r2SCAN+rVV10 predicts that Tl2PdI2Br2 in Pmm2 has a minimum palladium–bromine bond distance d_min of 2.49 Å, a minimum palladium–iodine bond distance d_min of 2.60 Å and a minimum thallium–bromine bond distance d_min of 3.36 Å.